| crystal | symmetry | functional | result |
|---|---|---|---|
| Al2 Pd6 Sr3 | Im$\bar{3}$m | r2SCAN | average QTAIM charge of Sr 1.29 e; average QTAIM charge of Pd -1.05 e; average QTAIM charge of Al 1.29 e |
| Ce1 O8 Sr6 | Fm$\bar{3}$m | r2SCAN | average QTAIM charge of Sr 1.56 e; average QTAIM charge of Ce 2.22 e; average QTAIM charge of O -1.45 e |